DFT results

| formula | symmetry | case | functional | mean energy to give off all its Cl2 [eV per molecule] | mass that it can give off as Cl2 [%] |
|---|---|---|---|---|---|
| strontium perchlorate | #70 | species: Cl2 | r²SCAN+rVV10 | 2.30 | 24.7 |